Computed values

- PbZn(SeO4)2 (R-3): r²SCAN shifted to the HSE06 gap + spin-orbit coupling refractive index at long wavelengths 1.95, electronic permittivity 3.81, refractive index at 589 nm 1.99, birefringence at long wavelengths 0.058, birefringence at 589 nm 0.063, Abbe number 34
- Mg2As2O5 (P-1): r²SCAN shifted to the HSE06 gap refractive index at long wavelengths 1.86, electronic permittivity 3.45, refractive index at 589 nm 1.90, birefringence at long wavelengths 0.044, birefringence at 589 nm 0.052, Abbe number 30
- creedite (Ca₃Al₂(SO₄)(OH)₂F₈·2H₂O): r²SCAN shifted to the HSE06 gap refractive index at long wavelengths 1.49, electronic permittivity 2.22, refractive index at 589 nm 1.50, birefringence at long wavelengths 0.014, birefringence at 589 nm 0.014, Abbe number 96 [expt.: refractive index = 1.476 (creedite, single crystal, at 589 nm, middle principal value)]
- CsHoZnTe3 (Cmcm): r²SCAN+rVV10 shifted to the HSE06 gap refractive index at long wavelengths 2.53, electronic permittivity 6.41, refractive index at 589 nm 2.81, birefringence at long wavelengths 0.170, birefringence at 589 nm 0.318, onset of direct absorption at 1 per μm 2.25 eV
- CaY2Te4 (Imma): r²SCAN+rVV10 shifted to the HSE06 gap refractive index at long wavelengths 2.72, electronic permittivity 7.40, refractive index at 589 nm 3.16, birefringence at long wavelengths 0.072, birefringence at 589 nm 0.192, onset of direct absorption at 1 per μm 2.40 eV
- BaAl₄Se₇ (Pc, monoclinic): r²SCAN+rVV10 shifted to the HSE06 gap refractive index at long wavelengths 2.34, electronic permittivity 5.47, refractive index at 589 nm 2.45, birefringence at long wavelengths 0.033, birefringence at 589 nm 0.037, Abbe number 17
- TlVO₂F₂ (P2₁/m, monoclinic): r²SCAN shifted to the HSE06 gap refractive index at long wavelengths 2.05, electronic permittivity 4.21, refractive index at 589 nm 2.15, birefringence at long wavelengths 0.366, birefringence at 589 nm 0.474, Abbe number 13
- TbTmGeI2 (P3m1): r²SCAN+rVV10 shifted to the HSE06 gap refractive index at long wavelengths 3.35, electronic permittivity 11.2, refractive index at 589 nm 2.82, birefringence at long wavelengths 0.814, birefringence at 589 nm 0.469, onset of direct absorption at 1 per μm 0.93 eV
- CuInSeS (I2₁2₁2₁, orthorhombic): r²SCAN shifted to the HSE06 gap refractive index at long wavelengths 2.89, electronic permittivity 8.36, refractive index at 589 nm 3.00, birefringence at long wavelengths 0.067, birefringence at 589 nm 0.095, onset of direct absorption at 1 per μm 1.02 eV
- Ba₃Bi₂Te₂S₄ (R3̄m, rhombohedral): r²SCAN shifted to the HSE06 gap + spin-orbit coupling refractive index at long wavelengths 3.41, electronic permittivity 11.6, refractive index at 589 nm 3.55, birefringence at long wavelengths 0.610, birefringence at 589 nm 0.003, onset of direct absorption at 1 per μm 0.43 eV
- BiBr₂Cl (C2/m, monoclinic): r²SCAN shifted to the HSE06 gap + spin-orbit coupling refractive index at long wavelengths 2.28, electronic permittivity 5.18, refractive index at 589 nm 2.48, birefringence at long wavelengths 0.153, birefringence at 589 nm 0.228, Abbe number 6.4
- TiV3Sb2(PO4)6 (P1): r²SCAN+U shifted to the HSE06 gap refractive index at long wavelengths 1.84, electronic permittivity 3.37, refractive index at 589 nm 1.70, birefringence at long wavelengths 0.125, birefringence at 589 nm 0.234, onset of direct absorption at 1 per μm 1.73 eV
- Mg₂VCl₆ (C2/m, monoclinic): r²SCAN+U+rVV10 shifted to the HSE06 gap refractive index at long wavelengths 1.74, electronic permittivity 3.04, refractive index at 589 nm 1.77, birefringence at long wavelengths 0.040, birefringence at 589 nm 0.044, Abbe number 50
- Mn₂SnS₄ (Cmmm, orthorhombic): r²SCAN shifted to the HSE06 gap refractive index at long wavelengths 2.61, electronic permittivity 6.79, refractive index at 589 nm 2.79, birefringence at long wavelengths 0.058, birefringence at 589 nm 0.065, onset of direct absorption at 1 per μm 2.48 eV
- Li2CeAs2 (P-3m1): r²SCAN shifted to the HSE06 gap refractive index at long wavelengths 3.31, electronic permittivity 11.0, refractive index at 589 nm 4.27, birefringence at long wavelengths 0.470, birefringence at 589 nm 0.568, onset of direct absorption at 1 per μm 1.67 eV
- Rb₃Mo₂Cl₉ (P6₃/mmc, hexagonal): r²SCAN+U+rVV10 shifted to the HSE06 gap refractive index at long wavelengths 1.85, electronic permittivity 3.42, refractive index at 589 nm 1.90, birefringence at long wavelengths 0.029, birefringence at 589 nm 0.037, Abbe number 24